Within r²SCAN+U, trigonal Sc₄V₂O₉ [P-3c1] is found to have a mean Bader charge (Sc) of 2.09 e, a mean Bader charge (V) of 1.95 e and a mean Bader charge (O) of -1.36 e.